isotropic Eliashberg theory in PBEsol, with spin-orbit coupling gives Ta₂WOs (Fm-3m, #225) a superconducting critical temperature Tc (isotropic Migdal–Eliashberg, SOC included) of 0.0 K.